Computed values

MgZn2Se3 in Imm2, temperature: 300, mass of: Mg, mass: 1.0; Boltzmann equation in r2SCAN+rVV10, with Mg's mass set to 1; wave-like tunneling fraction of the lattice thermal conductivity at room temperature from the Boltzmann transport equation in r2SCAN with the mass of one element altered: 0.71 %; four-phonon contribution to the total scattering rate of heat-carrying phonons at room temperature with one element's mass modified (BTE, r2SCAN): 12.8 %; phonon MFP at 50% κ$_{L}$ accumulation at room temperature from the r2SCAN BTE with the atomic mass of one element modified: 154.0 nm; BTE-calculated LTC along the a axis at room temperature using r2SCAN with one element assigned a different mass: 14.70 W/m-K; κ$_{l}$,b (300 K, BTE, r2SCAN, mass substitution on one element): 12.04 W/m-K; κ$_{ph}$ ∥ c (300 K, phonon BTE, DFT-r2SCAN, modified mass for one element): 12.29 W/m-K
orthorhombic barium strontium copper oxide (BaSrCu$_{4}$O$_{8}$) in Cmmm, No. 65, temperature: 300, mass of: Sr, mass: 137.3; Boltzmann equation in r2SCAN, with Sr's mass set to 137.3; wave-like tunneling fraction of the lattice thermal conductivity at room temperature from the Boltzmann transport equation in r2SCAN with the mass of one element altered: 3.84 %; four-phonon contribution to the total scattering rate of heat-carrying phonons at room temperature with one element's mass modified (BTE, r2SCAN): 10.7 %; phonon MFP at 50% κ$_{L}$ accumulation at room temperature from the r2SCAN BTE with the atomic mass of one element modified: 13.7 nm; BTE-calculated LTC along the a axis at room temperature using r2SCAN with one element assigned a different mass: 26.98 W/m-K; κ$_{l}$,b (300 K, BTE, r2SCAN, mass substitution on one element): 4.90 W/m-K; κ$_{ph}$ ∥ c (300 K, phonon BTE, DFT-r2SCAN, modified mass for one element): 3.30 W/m-K